Calculated properties

* Cu4Pt [I4/m]: GGA-PBEsol conventional cell volume 121.6 Å³, number of atoms in the cell 10, volume per atom 12.16 Å³